Computed values

Within optB86b-vdW, ScIr2Al intermetallic in Fm-3m, No. 225 is found to have a Hill-averaged Poisson ratio of 0.272, an isotropic aggregate VP of 5.291 km/s, a shear sound speed (polycrystalline) of 2.961 km/s and a ΘD (elastic) of 398.1 K. the zirconium aluminum nitride Zr7AlN2 in Fm-3m, No. 225 was studied in DFT-r2SCAN, where its Hill-averaged Poisson ratio equals 0.311, its isotropic aggregate VP equals 6.046 km/s, its shear sound speed (polycrystalline) equals 3.169 km/s and its ΘD (elastic) equals 399.4 K. TiV2Mn in Fm-3m was studied in DFT-r2SCAN, where its Hill-averaged Poisson ratio equals 0.401, its isotropic aggregate VP equals 6.160 km/s, its shear sound speed (polycrystalline) equals 2.506 km/s and its ΘD (elastic) equals 359.1 K. Within DFT-PBEsol, the calcium gold arsenide Ca2AuAs in Fm-3m, No. 225 is found to have a Hill-averaged Poisson ratio of 0.248, an isotropic aggregate VP of 4.035 km/s, a shear sound speed (polycrystalline) of 2.334 km/s and a ΘD (elastic) of 271.9 K. Within DFT-PBEsol, ZrRhPtPd intermetallic in Pmmm, No. 47 is found to have a Hill-averaged Poisson ratio of 0.293, an isotropic aggregate VP of 5.309 km/s, a shear sound speed (polycrystalline) of 2.875 km/s and a ΘD (elastic) of 383.5 K.